r2SCAN+U run on CuZnCoF6 in C2/c, at 300 K finished: intragrain lattice thermal conductivity along a for a grain size of 100 nm = 3.5 W m-1 K-1, phonon thermal conductivity in the b direction inside one 100 nm grain = 2.6 W m-1 K-1, lattice thermal conductivity κL of an individual 100 nm crystallite along the c axis = 2.3 W m-1 K-1
r2SCAN+U run on FeAlTeO6 in P-31c, at 600 K finished: intragrain lattice thermal conductivity along a for a grain size of 100 nm = 4.6 W m-1 K-1, phonon thermal conductivity in the b direction inside one 100 nm grain = 4.6 W m-1 K-1, lattice thermal conductivity κL of an individual 100 nm crystallite along the c axis = 4.2 W m-1 K-1
r2SCAN+U run on Ba1 Mn1 O8 P2 in P-3, evaluated at temperature T = 300 K finished: intragrain lattice thermal conductivity along a for a grain size of 100 nm = 4.2 W m-1 K-1, phonon thermal conductivity in the b direction inside one 100 nm grain = 4.2 W m-1 K-1, lattice thermal conductivity κL of an individual 100 nm crystallite along the c axis = 1.5 W m-1 K-1
DFT-r2SCAN run on B4 O8 Th1 in C2/c, evaluated at temperature T = 300 K finished: intragrain lattice thermal conductivity along a for a grain size of 100 nm = 5.3 W m-1 K-1, phonon thermal conductivity in the b direction inside one 100 nm grain = 7.8 W m-1 K-1, lattice thermal conductivity κL of an individual 100 nm crystallite along the c axis = 8.0 W m-1 K-1